Simulation summary

rhombohedral Pr₂Ni₇ / r2SCAN (remark: 4f moments left out) / log moment slope with log volume 2.28 / hydrostatic bulk modulus 136 GPa
monoclinic Mn-Rh-Pd compound MnRhPd₆ (C2/m) / r2SCAN / log moment slope with log volume 0.90 / hydrostatic bulk modulus 176 GPa
Sc2CrAl3 (P63/mmc) / r2SCAN / log moment slope with log volume 0.70 / hydrostatic bulk modulus 93.6 GPa
ZrFeRuSn (F-43m) / r2SCAN / log moment slope with log volume 1.92 / hydrostatic bulk modulus 150 GPa